{"formula": "monoclinic Ba₃La₃As₂PSe₃", "sg": "Cm", "xc": "PBEsol", "unit-cell volume (Z = 2) [Å³]": 753.5, "volume per atom [Å³]": 31.40}
{"formula": "V5Cu4", "sg": "Fmmm", "xc": "r2SCAN", "volume of the conventional unit cell (Z = 4) [Å³]": 448.6, "volume per atom [Å³]": 12.46}
{"formula": "rhombohedral KBaSeCl", "sg": "R3m", "xc": "vdW-DF-cx", "volume of the unit cell (hexagonal axes, 24 atoms) [Å³]": 823.0}
{"formula": "tetragonal intermetallic Y₃Ag₂Ga", "sg": "P4/mmm", "xc": "PET-OMat-S (machine-learned potential)", "volume of the unit cell [Å³]": 142.5, "number of atoms in the cell": 6}
{"formula": "monoclinic ordered Mg₀.₅Zn₀.₅Se", "sg": "Cm", "xc": "PBEsol", "unit-cell volume [Å³]": 387.3, "number of atoms in the cell": 16}
{"formula": "monoclinic La₅YTi₆Sb₆O₃₆", "sg": "C2", "xc": "HSE06", "volume of the unit cell (Z = 2) [Å³]": 1442, "volume per atom [Å³]": 13.35}
{"formula": "MgHf2N", "sg": "R3m", "xc": "r2SCAN", "unit cell volume (hexagonal axes) [Å³]": 205.5, "number of atoms in the cell": 12, "volume per atom [Å³]": 17.13}
{"formula": "monoclinic Pb₃Zn₂SeSTe₃", "sg": "Cm", "xc": "PBEsol", "cell volume V (Z = 2) [Å³]": 608.1, "volume per atom [Å³]": 30.40}
{"formula": "hexagonal intermetallic CaZn₅", "sg": "P6/mmm", "xc": "RPBE", "cell volume (6 atoms) [Å³]": 107.9}
{"formula": "orthorhombic ordered Hf₀.₅Ti₀.₅O₂", "sg": "Pmc2₁", "xc": "MACE-MPA-0+D3(BJ) (machine-learned potential)", "unit cell volume [Å³]": 226.9, "number of atoms in the cell": 12, "volume per atom [Å³]": 18.91}
{"formula": "tetragonal silver selenide (Ag₂Se)", "sg": "P4/nmm", "xc": "HSE06", "unit cell volume [Å³]": 158.8, "number of atoms in the cell": 6}
{"formula": "tetragonal Pb₂ZnSTe₂", "sg": "I4/mmm", "xc": "PBEsol", "unit cell volume (Z = 2) [Å³]": 353.2}
{"formula": "hexagonal HfPo", "sg": "P6₃/mmc", "xc": "r2SCAN", "unit-cell volume (Z = 2) [Å³]": 101.5, "volume per atom [Å³]": 25.38}
{"formula": "Zr3Al2", "sg": "P4/mbm", "xc": "r2SCAN", "unit-cell volume (Z = 2) [Å³]": 205.3, "volume per atom [Å³]": 20.53}
{"formula": "rock-salt ScN", "xc": "RPBE", "volume of the unit cell [Å³]": 93.57, "number of formula units Z": 4}
{"formula": "tetragonal niobium oxide (NbO)", "sg": "P4/m", "xc": "r2SCAN", "volume of the conventional unit cell [Å³]": 137.4, "number of atoms in the cell": 10}
{"formula": "wurtzite CdSe", "sg": "P6₃mc", "xc": "LDA", "unit-cell volume (Z = 2) [Å³]": 109.4, "volume per atom [Å³]": 27.34}
{"formula": "monoclinic NaAl(SO₄)₂", "sg": "C2", "xc": "r2SCAN", "volume of the unit cell (24 atoms) [Å³]": 388.8}
{"formula": "tetragonal rubidium strontium telluride (RbSrTe₄)", "sg": "P4/nbm", "xc": "r2SCAN", "volume of the conventional unit cell (12 atoms) [Å³]": 466.1}
{"formula": "hexagonal Zr₂GeTe", "sg": "P6₃/mmc", "xc": "r²SCAN+rVV10", "volume of the conventional unit cell (8 atoms) [Å³]": 180.1, "volume per atom [Å³]": 22.51}
{"formula": "La6ZnIn", "sg": "I4/mmm", "xc": "SevenNet-l3i5 (machine-learned potential)", "remark": "doubtful: it relaxed to a cell whose proportions differ from the given one's by over 8%", "unit cell volume [Å³]": 537.6, "number of atoms in the cell": 16}
{"formula": "Cu2InAlSe3S", "sg": "P1", "xc": "r2SCAN", "cell volume [Å³]": 177.4, "number of formula units Z": 1}
{"formula": "monoclinic gallium aluminum oxide (GaAl₃O₆)", "sg": "Cm", "xc": "PET-MAD-S 1.6 (machine-learned potential)", "volume of the conventional unit cell [Å³]": 192.3, "number of formula units Z": 2, "volume per atom [Å³]": 9.613}
{"formula": "monoclinic vanadium tin oxide (V₃SnO₈)", "sg": "P2", "xc": "PET-OMat-S (machine-learned potential)", "volume of the unit cell (Z = 1) [Å³]": 129.2}
{"formula": "monoclinic intermetallic Mo₅Ag", "sg": "C2/m", "xc": "EAM (force field)", "unit cell volume [Å³]": 193.8, "number of atoms in the cell": 12}
{"formula": "SrSbS2I", "sg": "P21/m", "xc": "PET-OMat-S (machine-learned potential)", "unit cell volume [Å³]": 353.2, "number of formula units Z": 2, "volume per atom [Å³]": 35.32}
{"formula": "monoclinic titanium chromium carbide (Ti₂Cr₂C₃)", "sg": "C2/m", "xc": "PBEsol", "volume of the unit cell (14 atoms) [Å³]": 142.6}
{"formula": "rhombohedral BaAlGaB₂O₇", "sg": "R3", "xc": "MACE-MPA-0+D3(BJ) (machine-learned potential)", "cell volume V (hexagonal axes) [Å³]": 557.7, "number of formula units Z": 3}
{"formula": "cubic scandium gallium nitride (ScGa₃N₄)", "sg": "Pm-3m", "xc": "PBE", "unit cell volume [Å³]": 82.82, "number of formula units Z": 1}
{"formula": "monoclinic ordered Sn₀.₇₅Ge₀.₂₅O₂", "sg": "P2/m", "xc": "PBE+D3(BJ)", "volume of the unit cell [Å³]": 157.3, "number of atoms in the cell": 12, "volume per atom [Å³]": 13.10}
{"formula": "SnTa2O6", "sg": "C2", "xc": "r2SCAN", "unit cell volume [Å³]": 264.4, "number of atoms in the cell": 18}
{"formula": "tetragonal palladium tin phosphide (Pd₅SnP)", "sg": "P4/mmm", "xc": "r2SCAN", "cell volume V [Å³]": 109.2, "number of atoms in the cell": 7, "volume per atom [Å³]": 15.60}